DFT results

| Compound | Space group | Functional | Result |
|---|---|---|---|
| ZrGe2 | Cmcm | DFT (r2SCAN) | unit cell volume (Z = 4) 219.1 Å³ |
| zinc-blende ZnO | - | MACE-MPA-0+D3(BJ) (machine-learned potential) | unit cell volume (8 atoms) 97.29 Å³ |
| FeCoO4 | Imm2 | MACE-MPA-0 (machine-learned potential) | unit cell volume 237.7 Å³; number of formula units Z 4 |
| ScZnAlO4 | R3m | MACE-MPA-0 (machine-learned potential) | unit cell volume (hexagonal axes) 234.0 Å³; number of atoms in the cell 21 |